{"compound": "VWGeSi3", "space_group": "Amm2, #38", "system": "(010)-oriented surface, 9.0 Å film", "method": "PBEsol", "work function Φ [eV]": 4.36}
{"compound": "GaP(110) (F-43m)/Sr3V2O8(01-12) (R-3m) junction", "method": "r2SCAN+rVV10", "W_sep [J/m^2]": 1.11, "shortest interatomic distance across the interface [angstrom]": 2.01, "interfacial dipole shift [eV]": 1.95}